LiCeP4O12 (C2/c)
functional: r2SCAN+U
elastic modulus c11: 117 GPa
elastic modulus c12: 15.0 GPa
elastic modulus c13: 39.0 GPa
elastic modulus c22: 120 GPa
elastic modulus c23: 34.0 GPa
elastic modulus c33: 110 GPa

CaMg4Au5 intermetallic (P4/mmm)
functional: DFT-r2SCAN
density of states at the Fermi energy: 0.33 per eV per atom

TaNiGa (P-62m), (10-10) surface, 21.7 Å film
functional: DFT-PBEsol
E_vac − E_F: 4.33 eV

tantalum tungsten vanadium sulfide TaWV2S8 (Pmm2), +0.8% biaxial strain parallel to (010)
functional: DFT (LDA)
total magnetic moment per atom: 0.00 μB per atom